Calculations on SrY7 (space group Fm-3m) with r²SCAN yield an average QTAIM charge of Sr of 0.91 e and an average QTAIM charge of Y of -0.08 e.
Calculations on Zr<sub>6</sub>Ti<sub>4</sub>AgAu (space group #139) with PET-MAD-S 1.6 (machine-learned potential) yield a volume per atom of 20 Å3/atom.
Calculations on Mg<sub>2</sub>(SO<sub>4</sub>)S (space group #74) with r²SCAN+rVV10 yield a volumetric mass density of 2.58 g/cc, an energy relative to the most stable decomposition products of 131 meV per atom and a cohesive energy (E<sub>coh</sub>) of 4.61 eV per atom.
With r²SCAN, we obtain for the (001) surface of AgMnS2 (space group C2/m) (ending in half a plane of Ag over S) an isotropic surface stress f (tensile positive) of 1.6 N/m.
Calculations on CsDyS<sub>2</sub> (space group #166) with r²SCAN and r²SCAN+rVV10 yield an ε<sub>∞</sub> of 4.67, an ionic permittivity of 6.99, a refraction index of 2.16, a double refraction of 0.137, a sub-gap reflectivity R of 0.135 and a clamped-ion polarisability of 15.0 Å³ per formula unit.
Calculations on CaNi<sub>4</sub>P<sub>2</sub> (space group #136) with r²SCAN with the coupling to phonons yield a Sommerfeld coefficient γ (r2SCAN, SOC-corrected where applicable) of 13.65 mJ/(mol K²).
Calculations on V<sub>3</sub>Mo<sub>2</sub>Re<sub>4</sub>N<sub>8</sub> (space group #187) with r²SCAN yield a surface energy for the energetically favored orientation and termination of 1.61 J m-2 and a Φ (lowest-energy face, lowest-energy termination) of 7.25 eV.
With SG4, we obtain for Ti<sub>4</sub>NbGa<sub>3</sub> (space group #139) a R at 589 nm of 58.66 %, a refractive index n (λ = 589 nm) of 3.913, a k (589 nm) of 3.705, a refractive index n (λ = 193 nm) of 1.323 and a k (193 nm) of 2.340.
Calculations on In7N2P4As (space group R3m) with r²SCAN+rVV10 yield a heat of formation of -0.1 eV per atom.
Calculations on Ba4SiGeO8 (space group Pmn21) with r²SCAN (remark: doubtful) yield a harmonic mean of the directional hole effective masses of 3.905 m_e.
Calculations on Mg<sub>2</sub>Ge<sub>3</sub>O<sub>8</sub> (space group #12) (absolute temperature 600 K) with r²SCAN yield a 50% quantile of the κ<sub>L</sub>-weighted phonon frequency distribution of 80 cm^-1 and a 90% quantile of the κ<sub>L</sub>-weighted phonon frequency distribution of 226 cm^-1.
Calculations on ScMnGe (space group #129) with r²SCAN+rVV10 yield a magnetization M of 1.2 Bohr magnetons per atom.
Calculations on Ti<sub>2</sub>CuZn<sub>3</sub> (space group #25) with r²SCAN yield a (ρλ)_max (worst transport axis) of 58.4 ×10⁻¹⁶ Ω m² and a spin polarization of the current of -22 %.
With GGA-PBEsol, we obtain for Ni7Au (space group Fm-3m) a volume per atom of 11 Å3/atom.
Calculations on CsTl4I5 (space group Immm) with r²SCAN yield a theoretical E<sub>gap</sub> of 2.9 eV.
Calculations on C<sub>9</sub>H<sub>21</sub>Cl<sub>2</sub>N<sub>3</sub>OPt (space group #2) with r²SCAN+rVV10 shifted to the HSE06 gap yield a lowest photon energy with direct absorption coefficient α<sub>dir</sub> ≥ 1 μm⁻¹ of 5.13 eV, a theoretical blueshift of the absorption onset from the bandgap of 0.82 eV, a lowest photon energy with direct absorption coefficient α<sub>dir</sub> ≥ 10 μm⁻¹ of 6.28 eV, an absorption coefficient at 589 nm from direct transitions of 0.00 per μm and an ideal solar cell efficiency for a 0.5 μm thick absorber with direct absorption only of 0.0 %.
With r²SCAN, harmonic, we obtain for Nb<sub>4</sub>O<sub>5</sub> (space group #65) a r2SCAN wavenumber of the lowest Γ-point optical phonon (negative when imaginary) of 136 cm^-1, an ω<sub>max</sub>(Γ) (r2SCAN, no LO-TO splitting) of 585 cm^-1, a r2SCAN frequency of the softest cell-doubling mode (imaginary shown as negative) of 50 cm^-1, a softest unstable phonon frequency calculated with the r2SCAN functional (negative, or 0 if there is none) of 0 cm^-1, a r²SCAN maximum phonon frequency ω<sub>max</sub> of 691 cm^-1 and a mode-averaged phonon frequency ω<sub>avg</sub> from the r2SCAN meta-GGA of 338 cm^-1.
With r²SCAN, we obtain for B substituting for Si at the Ag(111)/Si(111) interface (1.95×10¹⁴ cm⁻²) (remark: a nearly equal site gives another shift; an idealized interface; this method failed its lab check) an E<sub>seg</sub> (from bulk Si) of -0.25 eV and an n-SBH shift relative to the undoped interface of -0.08 eV.
Calculations on MgRh2ZnGa2 (space group P-3m1) with r²SCAN yield a Bader volume averaged over Mg sites of 5.2 Å3, a Bader volume averaged over Rh sites of 19.7 Å3, a Bader volume averaged over Zn sites of 12.7 Å3 and a Bader volume averaged over Ga sites of 14.4 Å3.
Calculations on Ca<sub>2</sub>Ru<sub>2</sub>CAs<sub>2</sub> (space group #12) with r²SCAN yield a number of electrons in occupied 4d states per Ru atom of 7.4, an occupied Ru 4d band center relative to the Fermi level of -3.31 eV, a number of electrons in occupied 2p states per C atom of 3.2, an occupied C 2p band center relative to the Fermi level of -4.48 eV, a number of electrons in occupied 4s states per As atom of 1.7 and an occupied As 4s band center relative to the Fermi level of -11.82 eV.
Calculations on La<sub>5</sub>Sn<sub>2</sub>Te<sub>2</sub> (space group #64) with r²SCAN+rVV10 yield a C<sub>11</sub> of 92.5 GPa, a C<sub>12</sub> of 28.0 GPa, a C<sub>13</sub> of 32.2 GPa, a C<sub>22</sub> of 103 GPa, a C<sub>23</sub> of 32.5 GPa and a C<sub>33</sub> of 101 GPa.
Calculations on Zr2MoGa2 (space group P4/mbm) with r²SCAN yield a number of electrons in occupied 4d states per Zr atom of 3.0, an occupied Zr 4d band center relative to the Fermi level of -1.57 eV, a number of electrons in occupied 4d states per Mo atom of 5.2, an occupied Mo 4d band center relative to the Fermi level of -1.21 eV, a number of electrons in occupied 4s states per Ga atom of 1.1 and an occupied Ga 4s band center relative to the Fermi level of -6.56 eV.
With r²SCAN, we obtain for Ca2Rh12Ge7 (space group P-6) an average QTAIM charge of Ca of 1.42 e, an average QTAIM charge of Rh of -0.41 e and an average QTAIM charge of Ge of 0.30 e.
With HSE, we obtain for a random alloy of Ni2Si0.375Ge0.625O4 (space group Fd-3m) a theoretical E<sub>gap</sub> of 4.3 eV.